First-principles data

AgPt₂Ba₂(011) slab in No. 71, Pt termination above Ba by r2SCAN meta-GGA -> workfunction 2.51 eV
HfTi2C in Cmmm, (130) surface by r2SCAN meta-GGA -> workfunction 4.24 eV
SnIn₃Pd₄Ba₂(100) slab in No. 115, BaPd₂In₂ termination above BaPd₂InSn by r2SCAN meta-GGA -> workfunction 3.48 eV
ThNi2Al3 in P6/mmm, (20-21) surface, no spin by r2SCAN meta-GGA -> workfunction 3.82 eV